CsNd(SeO3)2 [C2/c] | r2SCAN (remark: 4f levels left out) | energy above hull 0.0 meV/atom | density 4.90 g/cm³